DFT results

Ti3VC4 (Pm-3m) by r²SCAN → average linear CTE at 300 K 6.841 ppm/°C, Grüneisen parameter at 300 K 1.916, Cp (300 K) 141.12 J/(mol K), entropy S at T = 298.15 K 106.96 J/(mol K)